Calculated properties

hybrid DFT (HSE06) gives tetragonal CuNa₅O₂Te [P4/mmm] a unit cell volume (9 atoms) of 186.9 Å³. hybrid DFT (HSE06) gives tetragonal WTa₄ [I4/m] a unit cell volume (10 atoms) of 176.4 Å³. DFT (PBE) predicts that orthorhombic RhMn₂C₂ [Cmcm] has a unit cell volume of 395.6 Å³, a number of atoms in the cell of 40 and a volume per atom of 9.890 Å³. PET-OMat-S (machine-learned potential) predicts that tetragonal YAgTe₂ [I4̄2d] has a unit cell volume of 602.0 Å³, a number of atoms in the cell of 16 and a volume per atom of 37.63 Å³. PET-MAD-S 1.6 (machine-learned potential) gives orthorhombic PbNb₃C [Cmcm] a unit cell volume of 339.6 Å³ and a number of atoms in the cell of 20. r2SCAN+rVV10 gives AgIrI4 [C2/m] a unit cell volume of 370.8 Å³ and a number of formula units Z of 2. r2SCAN+rVV10 gives trigonal As₉F [P3̄] a unit cell volume (60 atoms) of 1776 Å³. r2SCANh gives tetragonal NbAlZn₂N₄ [I4̄] a unit cell volume of 190.6 Å³ and a number of formula units Z of 2.